DFT results

formula & space group & theory & result \\
\hline
BiIn$_2$SbO$_8$ & Cmmm, no. 65 & r²SCAN & In NQCC (absolute value) 106 MHz; highest In NQR frequency 16.1 MHz; EFG tensor eigenvalue V$_{zz}$ for Sb 11.4 ×10²¹ V/m²; electric field gradient asymmetry η at the antimony nucleus 0.93; Sb NQCC (absolute value) 149 MHz; highest Sb NQR frequency 39.9 MHz \\
rhombohedral USc3K3Te8 & R-3m & r²SCAN+rVV10 & Sc NQCC (absolute value) 2.48 MHz; highest Sc NQR frequency 0.531 MHz \\